Compound & Space group & Case & Method & Remark & Energy relative to the Cm order [meV/atom] \\
\hline
AlIn$_{4}$P$_{3}$SbAs & Cm, No. 8 & P1 order with 67% unlike pairs & r2SCANh & doubtful: it includes the strain energy of another functional's geometry & 3.374 \\